DFT results

TiSn9O20 in C2/m, Pm on Sn's site, site 4i at 0.2 0 0.2, in the growth that favours it most
functional: r²SCAN with HSE06 band edges
remark: further charges may be stable
formation energy at the VBM for charge state +1: 3.44 eV
formation energy at the VBM for charge state 0: 3.16 eV
formation energy at the VBM for charge state -1: 4.00 eV

BaPtCu in P-6m2
functional: r2SCAN meta-GGA
Fermi-level DOS projected onto Ba 5d orbitals (per eV per Ba atom): 0.28
Fermi-level DOS projected onto Pt 5d orbitals (per eV per Pt atom): 0.25
Fermi-level DOS projected onto Cu 3d orbitals (per eV per Cu atom): 0.17

V4GaAl3 in C2/m
functional: r2SCAN meta-GGA
Fermi-level DOS projected onto V 3d orbitals (per eV per V atom): 0.51
Fermi-level DOS projected onto Ga 4s orbitals (per eV per Ga atom): 0.025
Fermi-level DOS projected onto Ga 4p orbitals (per eV per Ga atom): 0.11
Fermi-level DOS projected onto Al 3p orbitals (per eV per Al atom): 0.11

Te0.31Ge0.29Si0.24Sb0.16 glass
functional: r²SCAN+rVV10
remark: a learned potential made the glass; its conductivities tend to be high
Cahill–Pohl κ_min at 300 K: 0.39 W/m-K
high-temperature amorphous limit of thermal conductivity (Cahill–Pohl): 0.40 W/m-K
longitudinal sound speed cL: 3.13 km/s
shear-wave velocity VS: 1.78 km/s